Compound, Space group, System, Method, Result
Ag4AuZn5, "P4/mmm, #123", -, r²SCAN, unscreened intraband plasma energy 8.89 eV; minimum unscreened ħω_p over polarizations 8.58 eV; −Re(ε)/Im(ε) at a wavelength of 633 nm 3.2; solar absorptance at zero transmittance 17 %; daylight transmission at 10 nm thickness 42 %; hyperbolic window width 0.00 eV
Ba2SrAl2As4, "C2/m, #12", -, r2SCAN+rVV10, second-order elastic constant C46 0.8 GPa
TaWCo6, "P-6m2, #187", -, r²SCAN, "unscreened plasma frequency 2.85 eV; vF,rms 2.73 ×10⁵ m/s; λ × ρ0 18.5 ×10⁻¹⁶ Ω m²; lowest plasma frequency ωp 2.65 eV; largest intraband plasma frequency 2.94 eV; electrical resistivity times electron mean free path (ρ·λ) for transport along the best axis 17.6 ×10⁻¹⁶ Ω m²"
BaTaSbO6, "P-31c, #163", at 300 K, r²SCAN, "κL,a 5.5 W m-1 K-1; κL along b 5.5 W m-1 K-1; c-axis phonon thermal conductivity kph 2.4 W m-1 K-1"